Simulation summary

Task: estimate the r²SCAN result for Mg6AuGa5 (Cmmm).
Answer: states at Fermi level with spin-orbit coupling 0.30 per eV per atom

Q: What does r²SCAN give for Sr2Pt4Zn3Ge (P-4m2)?
A: The states at Fermi level with spin-orbit coupling is 0.43 per eV per atom.